First-principles data

compound  symmetry  functional  bulk modulus [GPa]
tetragonal BaSrCa₂P₂O  I4mm, tetragonal  PBEsol  57
orthorhombic Mg₄NiGa₃  Pmm2, orthorhombic  r²SCAN  61
monoclinic ScSbSe₃  C2/c, monoclinic  r2SCAN+rVV10  28
orthorhombic Sc₄SnSe₂S  Imma, orthorhombic  PBEsol  85